compound; case; functional; remark; result
NiGe(010)/Ge(001) interface with N substituted for Ge; impurity sheet density 1.55×10¹⁴ cm⁻²; HSE06; "another sort of site lies lower; an idealized interface; the same calculation in r2SCAN failed its lab check"; "energy relative to the main interface site (in place of Ge, in the interior of Ge) 1.82 eV; energy relative to the main interface site (in place of Ge, in the third atomic layer of Ge) 1.39 eV; energy relative to the main interface site (in place of Ge, in the first atomic layer of NiGe) 0.00 eV; energy relative to the main interface site (in place of Ge, in the interior of NiGe) 2.47 eV"
substitutional Se on the N site at the Al0.25Ga0.75N/GaN(0001) interface; impurity sheet density 2.85×10¹⁴ cm⁻²; r²SCAN; -; "energy relative to the main interface site (in place of N, in the interior of GaN) 0.01 eV; energy relative to the main interface site (in place of N, in the sixth atomic layer of GaN) 0.01 eV; energy relative to the main interface site (in place of N, in the fourth atomic layer of GaN) 0.00 eV; energy relative to the main interface site (in place of N, in the second atomic layer of GaN) 0.03 eV; energy relative to the main interface site (in place of N, in the first atomic layer of Al0.25Ga0.75N) 0.04 eV; energy relative to the main interface site (in place of N, in the interior of Al0.25Ga0.75N) 0.20 eV"
PdGe(001)/Ge(111) interface with As substituted for Ge; impurity sheet density 1.2×10¹⁴ cm⁻²; HSE06; "an idealized interface; the same calculation in r2SCAN failed its lab check"; "energy relative to the main interface site (in place of Ge, in the interior of Ge) 1.01 eV; energy relative to the main interface site (in place of Ge, in the third atomic layer of Ge) 0.56 eV; energy relative to the main interface site (in place of Ge, in the first atomic layer of PdGe) 0.00 eV; energy relative to the main interface site (in place of Ge, in the interior of PdGe) 0.60 eV"
ZrB2(0001) film on GaN(0001) substrate, Zn on the Ga site at the interface; impurity sheet density 2.85×10¹⁴ cm⁻²; r²SCAN; "a lone dopant may differ; an idealized interface; this method failed its lab check on Si and Ge"; "energy relative to the main interface site (in place of Ga, in the interior of GaN) 1.00 eV; energy relative to the main interface site (in place of Ga, in the fifth atomic layer of GaN) 0.68 eV; energy relative to the main interface site (in place of Ga, in the third atomic layer of GaN) 0.25 eV; energy relative to the main interface site (in place of Ga, in the first atomic layer of GaN) 0.00 eV"